Simulation summary

formula & symmetry & theory & remark & result \\
\hline
Hg$_{3}$Na$_{5}$ & I4/mcm, No. 140 & PBE & - & magnetic moment 0.00 μB per formula unit \\
Hg$_{3}$O$_{6}$V$_{2}$ & P2$_{1}$/c, No. 14 & r2SCAN & - & magnetic moment 0.00 μB per formula unit \\
NbO$_{8}$V$_{3}$ & Pm, No. 6 & PBEsol & another spin order may be lower & total spin moment per formula unit 4.00 μB \\
zinc-blende InSb & F-43m & r2SCANh & - & net moment 0.00 μB per formula unit \\
Co$_{3}$IrMoNi$_{3}$ & P$\bar{4}$m2, No. 115 & PBEsol & doubtful; another spin order may be lower & net magnetic moment per formula unit 3.42 μB \\
Ba$_{2}$Nb$_{2}$O$_{7}$ & Cmcm, No. 63 & HSE06 & - & net magnetic moment 0.00 μB per formula unit \\
Cs$_{2}$F$_{8}$P & C2/m, No. 12 & r2SCAN & - & magnetic moment 1.00 μB per formula unit \\
Al$_{2}$MoPt$_{9}$ & P4/mmm, No. 123 & r2SCAN & - & net magnetic moment per formula unit 0.00 μB \\
gamma-lithium metaborate & - & r2SCAN & - & magnetic moment 0.00 μB per formula unit \\
AgAl$_{2}$Co$_{6}$ & Fmmm, No. 69 & HSE06 & doubtful: it relaxed to a cell whose proportions differ from the given one's by over 8%; another spin order may be lower & total magnetic moment per formula unit 10.99 μB \\
BaHf$_{5}$Sn$_{3}$ & C2/m, No. 12 & r2SCAN & - & magnetic moment 0.00 μB/formula unit \\
CaAl2Si2 & P-3m1 & PBEsol & - & magnetic moment 0.00 μB per formula unit \\